Simulation summary

SrAg2SnSe2S2 [C2, #5] by HSE06 + spin-orbit coupling => thermopower S (undoped, T = 600 K) -109 μV/K, thermopower S (undoped, T = 900 K) -59 μV/K
HfTiFeIr [F-43m, #216] by DFT-r2SCAN => absolute local spin moment on Hf including SOC 0.18 μB, absolute local spin moment on Ti including SOC 0.50 μB, absolute local spin moment on Fe including SOC 1.96 μB, absolute local spin moment on Ir including SOC 0.17 μB, net spin magnetic moment including spin–orbit interaction 0.98 μB per formula unit
MnRuP [P-62m, #189] by DFT-r2SCAN => Mn atomic magnetic moment μ(Mn) 3.75 μB, Ru atomic magnetic moment μ(Ru) 0.26 μB
NbV2O6 [P1], at 600 K by r²SCAN+U => intragranular κ_lat along the a axis (grain size 100 nm) 4.0 W m-1 K-1, intragrain lattice thermal conductivity along b for a grain size of 100 nm 3.2 W m-1 K-1, lattice thermal conductivity along the c axis within a single 100 nm grain 3.7 W m-1 K-1